Calculations on Zn₂InCr₃S₈ [R-3m] with r²SCAN yield an rms thermal displacement of Zn atoms parallel to c at 298 K of 0.097 angstrom, a square root of the mean-square displacement (MSD) of Zn along an axis normal to c at 298 K of 0.090 angstrom, an rms thermal displacement of In atoms parallel to c at 298 K of 0.077 angstrom, a square root of the mean-square displacement (MSD) of In along an axis normal to c at 298 K of 0.097 angstrom, an rms thermal displacement of Cr atoms parallel to c at 298 K of 0.076 angstrom and a square root of the mean-square displacement (MSD) of Cr along an axis normal to c at 298 K of 0.074 angstrom.

Calculations on Ta₇Mo [C2/m] with r²SCAN yield a reflectance trough wavelength of 530 nm and a reflectance at the dip minimum of 45 %.

Calculations on hexagonal LaCu₂ (0001)/cubic GaP (110) with r2SCAN+rVV10 yield a shortest film–substrate distance of 2.23 angstrom and an interface dipole potential step ΔV of -0.40 eV.

With r²SCAN, we obtain for Sr₂Ca₈Mg [P4/mmm] an average Bader charge of Sr of 0.91 e, an average Bader charge of Ca of 0.12 e and an average Bader charge of Mg of -2.77 e.

Calculations on C₁₀H₅F₄MnO₂ [P-1] with r2SCAN+rVV10 yield an effective mass of electrons at an angle of 2° to the crystallographic a axis of 1.8 m_0 and an electron effective mass at 4° from the c axis of 9.8 m_0.

Calculations on KAcCr2O8 [P-3m1] with HSE yield a computed minimum direct band gap of 4.29 eV, a bandgap calculated with spin–orbit coupling (SOC) of 4.27 eV and a computed smallest same-k valence-to-conduction gap with SOC of 4.27 eV.

With r2SCAN+U, we obtain for SrCaCoF₆ [P-31c] a spontaneous magnetization of 0.25 T.

With HSE, we obtain for Al_N in wurtzite aluminium nitride a (+1/0) level relative to the valence band maximum of 3.57 eV, a (+1/0) level's depth below the conduction band minimum of 2.03 eV, a (0/−1) level relative to the valence band maximum of 4.01 eV, a (0/−1) level's depth below the conduction band minimum of 1.59 eV, a (−1/−2) level relative to the valence band maximum of 4.62 eV and a (−1/−2) level's depth below the conduction band minimum of 0.98 eV.